Simulation summary

Zr3TiO8 (I-42m), Eu on Zr's site, site 2a at 0 0 0 | r2SCAN with HSE06 band edges | photoluminescence linewidth at 300 K for recombination of a valence-band hole with the defect in charge state -2: 0.46 eV
La3Cu4Ge2 (C2/m, monoclinic) | r²SCAN | single-crystal elastic constant C44: 40.0 GPa | single-crystal elastic constant C55: 33.2 GPa | single-crystal elastic constant C66: 33.0 GPa | single-crystal elastic constant C15: -12.1 GPa | single-crystal elastic constant C25: -0.9 GPa | single-crystal elastic constant C35: -9.3 GPa
ordered Cs0.5Rb1.5PdH4 (P-4, tetragonal) | SCAN | mean atomic volume: 22 A^3/atom
Y2Mg3Au9 (C222, orthorhombic) | r²SCAN | plasma frequency: 4.44 eV | square root of the mean-square Fermi velocity: 6.18 ×10⁵ m/s | resistivity–mean free path product (ρλ): 17.3 ×10⁻¹⁶ Ω m² | lowest free-carrier plasma energy: 4.20 eV | ωp,max: 4.69 eV | figure of merit ρλ along the optimal transport axis: 15.9 ×10⁻¹⁶ Ω m²
BaZnGa2Al (I-4m2) | PET-MAD-S 1.6 (machine-learned potential) | lowest optical-branch frequency at the BZ center (negative for an imaginary mode): 63.55 1/cm
(10-10) ScAuGe surface (P63mc, hexagonal), AuGe termination above 2 Sc | r²SCAN | E_vac − EF: 4.8 eV
Y2FePt4Ge3 (P-4m2) | HSE06 | computed electronic band gap: 0.0 eV
RbF, neutral F vacancy, rock-salt, charge 0, unpaired electrons: 1 | HSE06 (remark: not checked against measurements) | ΔEf referenced to half a gas-phase F2 molecule: 6.29 eV
Lu2HfZrAuTl3 (P4mm, tetragonal) | r²SCAN | enthalpy of formation: -0.3 eV per atom
monoclinic rubidium tantalate, molybdenum replacing tantalum, Wyckoff position 4i (0.26, 0, 0.7) | HSE06 | (+/0) charge transition level above the VBM: 2.98 eV | (+/0) charge transition level below the CBM: 2.15 eV | (0/-) charge transition level above the VBM: 4.14 eV | (0/-) charge transition level below the CBM: 0.99 eV
MoNiPt (Imm2, orthorhombic) | r²SCAN | Mo 4d PDOS at EF (states/eV/Mo atom): 0.90 | Ni 3d PDOS at EF (states/eV/Ni atom): 0.56 | Pt 5d PDOS at EF (states/eV/Pt atom): 0.30
CsAu2Cl2I (P21/m, monoclinic) | PBEsol (remark: doubtful) | average high-frequency dielectric constant: 5.200 | zero-frequency electronic refractive index (directional average): 2.280
ordered Ba0.5Sr0.5In2 (Imm2, orthorhombic) | r²SCAN | plasma frequency: 2.38 eV | square root of the mean-square Fermi velocity: 5.84 ×10⁵ m/s | resistivity–mean free path product (ρλ): 54.1 ×10⁻¹⁶ Ω m² | lowest free-carrier plasma energy: 1.97 eV | ωp,max: 2.94 eV | figure of merit ρλ along the optimal transport axis: 37.6 ×10⁻¹⁶ Ω m²
TaRhIrPd (Pmmm), 193Ir Mössbauer spectrum | r²SCAN | isomer shift at Ir nuclei with respect to a metallic Ir absorber: 0.59 mm/s
BaCuZn2 (Cmcm) | r²SCAN | total magnetic moment per atom: 0.0 μB per atom
Ac2(CN2)NI (Cmmm) | r²SCAN | electron effective mass: 0.94 m_e
ZrSiS(001) [P4/nmm] grown on CaAg(010) [Cmcm] | r2SCAN+rVV10 | interface separation energy: 1.19 J m⁻² | closest atomic contact across the interface: 2.68 Å | work function of the film minus that of the substrate: 2.08 eV
ScCoNi2B2 (Cccm, orthorhombic) | MACE-MPA-0 (machine-learned potential) | bulk modulus: 206 GPa
ordered Ga0.5Al0.5P (R3m, rhombohedral), keeping the GaAlAs2 lattice | revTPSS | hole effective mass (harmonic mean over directions): 0.241 m_e
cuprous sulfide (P43212, tetragonal), temperature: 300 | r²SCAN | highest principal lattice thermal conductivity (LTC) at 300 K from an r2SCAN phonon BTE calculation: 1.21 W/(m·K) | isotropic average of the lattice thermal conductivity tensor at 300 K without isotopic disorder (phonon Boltzmann equation, r2SCAN meta-GGA): 1.11 W/(m·K) | four-phonon scattering fraction for heat-carrying modes at 300 K from the Boltzmann transport equation with r2SCAN: 16.7 % | phonon MFP at 50% of cumulative κL at 300 K from the Boltzmann transport equation with r2SCAN: 12.5 nm | lattice thermal conductivity along the a axis at 300 K from the Boltzmann transport equation with r2SCAN: 1.21 W/(m·K) | κph(300 K) parallel to b from the Peierls–Boltzmann equation at the r²SCAN level: 1.21 W/(m·K) [lab value: Cu2S (phase not stated): thermal conductivity = 0.418 W/(m K) (293.2 K, electrical conductivity 370 S/cm)]
monoclinic wolframite-type CuWO4 (P2/c), neutral O vacancy, site 4g at 0.25 0.11 0.87, O-rich | r²SCAN | formation energy: 3.1 eV
Sc2TiCu (P4/mmm, tetragonal) | r²SCAN | absolute value of the nuclear quadrupole coupling constant of titanium: 3.97 MHz | highest nuclear quadrupole resonance frequency of titanium: 0.851 MHz | main component Vzz of the EFG tensor at Cu: -1.81 ×10²¹ V/m² | Cu quadrupolar asymmetry parameter ηQ: 0.00 | absolute value of the nuclear quadrupole coupling constant of copper: 9.65 MHz | highest nuclear quadrupole resonance frequency of copper: 4.83 MHz
Sr2NiPdP2 (P-6m2) | r²SCAN | mean net atomic charge of Sr from Bader analysis: 1.41 e | mean net atomic charge of Ni from Bader analysis: -0.21 e | mean net atomic charge of Pd from Bader analysis: -0.57 e | mean net atomic charge of P from Bader analysis: -1.02 e
ilmenite-type LN (R-3, rhombohedral), nickel replacing lithium, sublattice concentration 1/8 | PBEsol+SOC | total spin magnetic moment of the cell: 0.999 μB | maximum local spin moment: 1.063 μB | magnitude of the largest atomic orbital magnetic moment: 0.138 μB
ZnS2O6F2 (P-3, trigonal), at 300 kelvin | r2SCAN+rVV10 | CV: 2.13 MJ/(m³ K)
CsTl2TeSe (P21/m, monoclinic) | r2SCAN+rVV10 | DOS(EF): 0.15 per eV per atom
SrPdAs (P63/mmc, hexagonal) | r²SCAN | per-axis rms displacement of Sr atoms from equilibrium at 0 K: 0.045 Å | per-axis rms displacement of Pd atoms from equilibrium at 0 K: 0.042 Å | per-axis rms displacement of As atoms from equilibrium at 0 K: 0.045 Å
MgPt8In2 (Immm, orthorhombic) | r²SCAN | unscreened Drude plasma energy: 4.18 eV | minimum Drude plasma frequency over polarization directions: 3.70 eV | plasmonic quality factor −ε1/ε2 at 633 nm: 0.37 | absorptance averaged over the solar spectrum in the opaque limit: 35 % | light transmittance τv of a 10 nm layer: 22 % | hyperbolic window width: 0.00 eV
PdGeSeS2 (C2/m) | r2SCAN+rVV10 | r.m.s. amplitude of vibration of palladium parallel to the a axis at 298 K: 0.132 Å | RMS atomic displacement (Pd, b axis, 298 K): 0.084 Å | rms displacement of Pd along c at 298 K: 0.104 Å | r.m.s. amplitude of vibration of germanium parallel to the a axis at 298 K: 0.137 Å | RMS atomic displacement (Ge, b axis, 298 K): 0.086 Å | rms displacement of Ge along c at 298 K: 0.109 Å
Ca3Ga3Ge2SbO14 (P321, trigonal) | DD-r2SCANH+SOC | computed min. direct gap: 6.860 eV
NbMoN2 (P-3m1, trigonal) | PET-OMat-S (machine-learned potential) (remark: without LO-TO splitting) | highest Γ-point phonon frequency: 501 1/cm
Ti4Mn3Rh (P4/mmm, tetragonal), -4.5% axial strain in the [110] direction | r²SCAN (remark: doubtful) | strain energy per atom: 17.09 meV/atom